First-principles data

a-Ge0.6Al0.4O1.1N0.47 deposited on 4H-SiC
functional: r2SCAN with hybrid band edges
remark: a learned potential made the glass
valence-edge offset (barrier for holes): 2.161 eV

Lu2SnC in R-3m
functional: GGA-PBEsol
cell volume per atom: 20 A^3/atom

Y3GaO6 in Cmc21
functional: r2SCAN meta-GGA
Kurtz–Perry effective second-harmonic generation coefficient d_KP: 0.98 pm/V
largest second-harmonic generation d coefficient for all-parallel polarisations: 1.66 pm/V
Miller δ: 0.043 pm/V

Cs2CrI2Cl2 in Cmce, orthorhombic
functional: r2SCAN+U+rVV10
m_h* along c: 1.8 m_0
hole mass along the b-axis: 1.8 m_0
hole eff. mass (a direction): 20 m_0

Ru2RhPt (1 1 0) surface in P4mm, tetragonal, 5.7 Å thin film
functional: BEEF-vdW
computed E_gap: 0.0 eV

RhCu5Au2 in I4/mmm, tetragonal
functional: r2SCAN meta-GGA
absorptive part of the interband relative permittivity at 0.5 eV: 91
absorptive part of the interband relative permittivity at 0.75 eV: 52
absorptive part of the interband relative permittivity at 1 eV: 71
absorptive part of the interband relative permittivity at 1.25 eV: 53
absorptive part of the interband relative permittivity at 1.5 eV: 33
absorptive part of the interband relative permittivity at 2 eV: 19

CsCrV2O7 in P2/c
functional: r2SCAN+U and HSE06
high-frequency dielectric constant: 4.12
ε_ionic: 8.78
n: 2.03
birefringence Δn: 0.243
below-gap reflectance: 0.116
electronic dipole polarizability: 17.9 Å³ per formula unit

Na4PuMo4O16 in I41/a, tetragonal
functional: r2SCAN+U
electron occupation of the 6d subshell per plutonium atom: 1.3
normalized first moment of the occupied Pu 6d projected density of states about the VBM: -3.40 eV
electron occupation of the 5f subshell per plutonium atom: 4.6
normalized first moment of the occupied Pu 5f projected density of states about the VBM: -1.26 eV
electron occupation of the 4d subshell per molybdenum atom: 3.4
normalized first moment of the occupied Mo 4d projected density of states about the VBM: -3.64 eV

NbNi4Zn3 in R-3m, rhombohedral
functional: r2SCAN meta-GGA
cell volume per atom: 12 A^3/atom

CeAgSi2 in Cmcm
functional: r2SCAN meta-GGA
plasma energy: 2.37 eV
root-mean-square Fermi velocity: 3.20 ×10⁵ m/s
interconnect figure of merit ρλ: 31.7 ×10⁻¹⁶ Ω m²
minimum plasma energy ħω_p: 2.18 eV
maximum plasma frequency: 2.64 eV
ρλ along the most favorable axis: 26.1 ×10⁻¹⁶ Ω m²

MgPt2Zn3 in P6/mmm
functional: r2SCAN meta-GGA
lightness (L*): 84
CIE a*: -1
colour coordinate b*: 6
C* (CIELAB color): 6

Au3Ag2Zn2 in C2/m, monoclinic
functional: optB88-vdW
N(E) within ~0.2 eV of E_F: 0.253 states/eV per atom